Simulation summary

NiAs-type PtSb (space group P6$_{3}$/mmc) was studied in PET-OMAD-S (machine-learned potential), where its volume of the unit cell (Z = 2) equals 82.35 Å³ and its volume per atom equals 20.59 Å³.

Within DFT (r2SCAN), ScCu4Zn (space group F-43m) is found to have a unit cell volume (Z = 4) of 325.5 Å³.

Zr$_{2}$Ti$_{19}$Al$_{39}$ (space group Pmm2) was studied in DFT (r2SCAN), where its unit cell volume (Z = 1) equals 958.8 Å³ and its volume per atom equals 15.98 Å³.

BaZrO$_{3}$ (space group P6$_{3}$/mmc) was studied in DFT (r2SCAN), where its conventional cell volume equals 318.0 Å³ and its number of formula units Z equals 4.

TiRuO$_{3}$ (space group R3c) was studied in DFT (r2SCAN), where its unit cell volume (hexagonal axes) equals 308.2 Å³ and its number of atoms in the cell equals 30.

Within DFT (r2SCAN), PtAl$_{2}$ (space group Pnma) is found to have a unit cell volume of 185.2 Å³, a number of formula units Z of 4 and a volume per atom of 15.43 Å³.

Within DFT (r2SCAN), Hf$_{2}$ZrN (space group P6$_{3}$/mmc) is found to have a volume of the conventional unit cell (Z = 2) of 140.0 Å³.

MgZnPF (space group P$\bar{6}$m2) was studied in PBE+D3, where its unit cell volume (Z = 1) equals 70.19 Å³.

W$_{3}$NbC$_{4}$ (space group Cmm2) was studied in hybrid DFT (HSE06), where its unit cell volume equals 168.6 Å³, its number of atoms in the cell equals 16 and its volume per atom equals 10.54 Å³.

Ga$_{4}$In$_{2}$N$_{4}$SbP (space group Cm) was studied in SOGGA, where its unit cell volume equals 377.8 Å³ and its number of atoms in the cell equals 24.

Within PET-OMat-S (machine-learned potential), CrRh$_{5}$ (space group Cmmm) is found to have a unit cell volume of 164.3 Å³, a number of formula units Z of 2 and a volume per atom of 13.69 Å³.

HoTi3Sn (space group Pmma) was studied in DFT (r2SCAN), where its cell volume V equals 424.0 Å³ and its number of formula units Z equals 4.